Computed values

With r2SCAN+rVV10, harmonic, we obtain for tetragonal TmScRh2Te2 (space group #115) (element: Te) an edge wavenumber ratio ν_high/ν_low for the first gap in the r2SCAN lattice vibration spectrum (1 in the absence of a gap) of 1.1, a r2SCAN ZPE of 27.6 meV atom⁻¹, a DFT (r2SCAN) vibrational entropy at T = 298 K of 213.0 J/(mol K), a r2SCAN Te-projected mean phonon frequency ⟨ω⟩ of 139 cm^-1, a Te-sublattice mean force constant at the r2SCAN level of 157 N/m and an RMS displacement of Te along one axis at 0 K (r2SCAN) of 0.0327 Å.

With r2SCAN+U, we obtain for triclinic Fe7W(PO4)12 (space group #1) a distance to the convex hull of 136 meV atom⁻¹, a DOS(E_F) of 0.19 per eV per atom, a bare electronic specific heat coefficient γ of 30.6 mJ/(mol K²), a density ρ of 3.28 g/cm^3 and a DOS at E_F with SOC of 0.19 per eV per atom.

Calculations on triclinic HgAlSi5As3 (space group #1) (temperature: 300) with self-consistent phonons (a learned potential corrected by r2SCAN+rVV10, on DFT's structure as the potential relaxed it when warm) yield a vibrational free energy at 300 K from SCPH with an r2SCAN-corrected potential of 4.9 meV atom⁻¹, a lattice vibrational entropy at T = 300 K (SCPH, ML force field corrected to r2SCAN) of 271 J/(mol K), a minimum T with no imaginary phonon modes (SCPH + r²SCAN-corrected MLIP) of 0.0 K and an anharmonicity measure σ^A at 300 K without zero-point motion (SCPH, r2SCAN-corrected potential) of 0.18.

With PBEsol+DMFT, we obtain for RuSn2 (space group I4/mcm) an electronic specific-heat coefficient γ of 5.250 mJ/(mol K²).

With DFT (r2SCAN), we obtain for hexagonal Y2FeGa3 (space group #194) a distance to the convex hull of 134 meV atom⁻¹, an atomisation energy per atom of 4.08 eV atom⁻¹, a DOS(E_F) of 0.53 per eV per atom, a bare electronic specific heat coefficient γ of 7.44 mJ/(mol K²) and a density ρ of 6.54 g/cm^3.

With r2SCAN, harmonic, at constant volume, we obtain for hexagonal SmNbB4 (space group #191) an isochoric heat capacity at 298 K from r2SCAN harmonic lattice dynamics of 99.0 J/(mol K).

Calculations on tetragonal Ca2Cu3AgSb4 (space group #115) with DFT (r2SCAN) yield a distance to the convex hull of 61 meV atom⁻¹, an atomisation energy per atom of 3.31 eV atom⁻¹, a DOS(E_F) of 0.25 per eV per atom, a bare electronic specific heat coefficient γ of 6.0 mJ/(mol K²), a density ρ of 6.42 g/cm^3 and a SOC-corrected formation energy of -0.417 eV atom⁻¹.

With PBEsol, harmonic, we obtain for LaTh3N4 (space group Cmmm) (element: Th) a ratio of upper to lower edge frequency of the lowest phonon band gap (PBEsol, 1 if no gap) of 1.18, a ZPE (PBEsol) of 40.8 meV atom⁻¹, a PBEsol vibrational entropy S_vib at 298 K of 229.6 J/(mol K), a mean vibration frequency ⟨ω⟩ of thorium atoms with the PBEsol functional of 113 cm^-1, a PBEsol average force constant of thorium of 193 N/m and a PBEsol rms displacement of Th along one axis at 0 K of 0.0267 Å.

With DFT (r2SCAN), we obtain for VMn6Ge (space group P4/mmm) a distance to the convex hull of 36 meV atom⁻¹, an atomisation energy per atom of 3.60 eV atom⁻¹, a DOS(E_F) of 0.72 per eV per atom, a bare electronic specific heat coefficient γ of 13.52 mJ/(mol K²) and a density ρ of 6.53 g/cm^3.

Calculations on tetragonal ZrNbAl (space group #139) with DFT (r2SCAN) yield a distance to the convex hull of 49 meV atom⁻¹, an atomisation energy per atom of 5.58 eV atom⁻¹, a DOS(E_F) of 0.90 per eV per atom, a bare electronic specific heat coefficient γ of 6.33 mJ/(mol K²) and a density ρ of 6.01 g/cm^3.

Calculations on tetragonal dimanganese boride (j: 0.91, double counting: fixed, bands: pbesol, kelvin: 600) with PBEsol+DMFT at 600 K with J = 0.91 eV and a fixed double counting, paramagnetic yield a paramagnetic DMFT band gap of 0.0 eV, a ratio of the DMFT effective mass to the band mass of 2.60, a linear specific-heat coefficient γ (DMFT, per f.u.) of 15.1 mJ/(mol K²), a largest persistent on-site moment along one axis in the paramagnetic DMFT solution of 1.10 Bohr magnetons and a maximum instantaneous local moment along a single axis (DMFT) of 2.35 Bohr magnetons. As measured, Mn2B (phase not stated) has a band gap of 0 eV (a metal, no gap) and a Sommerfeld coefficient of 13.761 mJ/(mol K²).

With PBEsol, harmonic, at constant volume, we obtain for orthorhombic GdVB4 (space group #55) a constant-volume heat capacity at 298 K (PBEsol, harmonic approximation) of 96.6 J/(mol K).

Calculations on MnFe3CoNi (space group P4mm) with PBEsol+DMFT yield an electronic specific-heat coefficient γ of 67.14 mJ/(mol K²).

Calculations on tetragonal NbWGe (space group #129) with PBEsol+DMFT yield an electronic specific-heat coefficient γ of 5.112 mJ/(mol K²).

Calculations on SrMoPO2 (space group P4/mmm) (at 8 GPa) with PBEsol+DMFT yield an electronic specific-heat coefficient γ of 4.450 mJ/(mol K²).

Calculations on AlSi (space group Pmma) with PET-MAD, harmonic, on a structure that the potential relaxed and DFT didn't yield an upper edge divided by lower edge of the lowest-frequency gap in the phonon spectrum computed with a machine-learning force field (1 without a gap) of 1, a ZPE (MLIP) of 50.4 meV atom⁻¹ and a MLIP vibrational entropy S_vib at 298 K of 45.8 J/(mol K).